[DFT-r2SCAN] Bi3LuO6 (P31c, trigonal): formation energy from the elements = -1.73 eV per atom
[DFT-r2SCAN] Cu2SrSe2 (Pnma, orthorhombic): b-axis hole mass mh,b = 0.27 m_0, hole effective mass along a = 2.4 m_0, c-axis hole effective mass = 2.4 m_0
[DFT-r2SCAN] OsPr2NaO6 (P21/c, monoclinic): electron mass 15° off the c-axis = 5.9 m_0, electron effective mass at 15° from the normal to the bc plane = 17 m_0
[DFT-r2SCAN] NiWTi2 (P4/mmm, tetragonal), Vac_{W}⁰ defect, 32-atom supercell (remark: doubtful: a label or description may not fit the structure that was computed): avg. 1NN radial relaxation around the defect (+ outward, − inward) = -0.044 Å
[DFT-r2SCAN] Au4Ca3Ge2 (C2/m, monoclinic): 46 component of the elastic stiffness tensor in Voigt notation = -6.7 GPa
[r2SCAN with HSE06 band edges] SrSi7N10 (Pc, monoclinic), Al_{Si} defect, 2a position (0.1, 0.38, 0.36), optimal growth conditions for forming this defect (remark: further charges may be stable): E_form at the VBM (q = 0) = 1.77 eV, E_form at the VBM (q = -1) = 3.06 eV
[r2SCAN+U] RbV(SO4)2 (R-3), at 300 K: phonon thermal conductivity = 2.2 W/m·K, lattice thermal conductivity κ_pure of isotopically pure material = 2.2 W/m·K, phonon thermal conductivity κph in grains of size 100 nm = 1.9 W/m·K, thermal diffusivity α (lattice only) = 1.1 mm²/s, heat capacity at constant volume (Cv) = 1.94 MJ/(m³ K), Cv-weighted anharmonic phonon linewidth as % of frequency = 3.3
[r2SCAN+rVV10] InScSrBr6 (P-31c, trigonal): scandium 3d occupation number per atom = 1.5, indium 5s occupation number per atom = 1.9, normalized first moment of the occupied In 5s projected density of states about the VBM = -2.36 eV, indium 5p occupation number per atom = 0.8, bromine 4p occupation number per atom = 5.5, normalized first moment of the occupied Br 4p projected density of states about the VBM = -2.62 eV
[r2SCAN+rVV10] Pa2IBr8 (C2/m): formation energy from the elements = -1.48 eV per atom
[DFT-r2SCAN] Pd2HfSn (Pmmn): 44 component of the elastic stiffness tensor in Voigt notation = 31.1 GPa, 55 component of the elastic stiffness tensor in Voigt notation = 13.6 GPa, 66 component of the elastic stiffness tensor in Voigt notation = 60.0 GPa
[DFT-r2SCAN] NiFeZrHf (F-43m, cubic): formation energy from the elements = -0.21 eV per atom
[r2SCAN+rVV10] Rb4I3Cl (Cmmm): c-axis hole effective mass = 1.3 m_0, b-axis hole mass mh,b = 22 m_0, hole effective mass along a = 28 m_0
[GW (G0W0 from r2SCAN)] Na5Zr2F13 (C2/m): calculated direct band gap = 11.33 eV, quasiparticle residue at the top of the valence band = 0.80, Z(CBM) = 0.85, bandgap calculated with spin–orbit coupling (SOC) = 11.31 eV, calculated lowest direct bandgap including spin-orbit interaction = 11.33 eV
[DFT-r2SCAN] Sr2AmNbO6 (P21/c): formation energy from the elements = -3.18 eV per atom
[DFT-r2SCAN] Ta2Ba2O7 (Cmcm, orthorhombic): specific isochoric heat capacity cv at T = 298 K = 0.293 J/g·K
[r2SCAN+rVV10] YTeF (P4/nmm), at 300 K: phonon thermal conductivity = 2.0 W/m·K, lattice thermal conductivity κ_pure of isotopically pure material = 2.0 W/m·K, phonon thermal conductivity κph in grains of size 100 nm = 1.7 W/m·K, thermal diffusivity α (lattice only) = 1.0 mm²/s, heat capacity at constant volume (Cv) = 1.91 MJ/(m³ K), Cv-weighted anharmonic phonon linewidth as % of frequency = 6.4